First-principles data

Within r2SCAN shifted to the HSE06 gap, orthorhombic zinc lead phosphide (ZnPbP14) (space group Pnma) is found to have a calculated onset above band gap of 0.33 eV, an onset of direct absorption at 10 per μm of 2.68 eV, a direct absorption at 589 nm of 0.23 per μm and an efficiency of an ideal solar cell 0.5 μm thick by direct absorption of 15.7 %.